When V on Zn's site in BaZn3V2O8(OH)2 (space group R-3m) (in the growth that favours it most) is calculated with r2SCAN with HSE06 band edges (remark: By its imaginary polar vibration the perfect crystal would distort at 0 K, and these numbers are for the undistorted form), the defect formation energy of the +3 charge state for EF at the valence band edge is -5.70 eV, the defect formation energy of the +2 charge state for EF at the valence band edge is -4.22 eV, the defect formation energy of the +1 charge state for EF at the valence band edge is -2.17 eV, the defect formation energy of the 0 charge state for EF at the valence band edge is 1.14 eV and the defect formation energy of the -1 charge state for EF at the valence band edge is 5.17 eV. When a silicon-for-arsenic substitution in monoclinic BaZn2As2O8 (space group P21/c, No. 14) (4e site at (0.06, 0.09, 0.74), most favorable growth conditions for the defect) is calculated with r2SCAN with HSE06 band edges (remark: further charges may be stable), the defect formation energy of the +1 charge state for EF at the valence band edge is 1.83 eV, the defect formation energy of the 0 charge state for EF at the valence band edge is 1.55 eV and the defect formation energy of the -1 charge state for EF at the valence band edge is 3.63 eV. We ran r2SCAN with HSE06 band edges on an oxygen antisite on the nitrogen site in sinoite (Si2ON2) (growth conditions giving the lowest defect formation energy) (remark: further charges may be stable) and found that its defect formation energy of the +1 charge state for EF at the valence band edge is -1.96 eV, its defect formation energy of the 0 charge state for EF at the valence band edge is 2.67 eV and its defect formation energy of the -1 charge state for EF at the valence band edge is 7.21 eV. We ran r2SCAN with HSE06 band edges on N on Ge's site in Ge7Si25 (space group P1) (site 1a at 0.87 0.37 0.75, in the growth that favours it most) (remark: further charges may be stable) and found that its defect formation energy of the 0 charge state for EF at the valence band edge is 3.94 eV and its defect formation energy of the -1 charge state for EF at the valence band edge is 4.41 eV.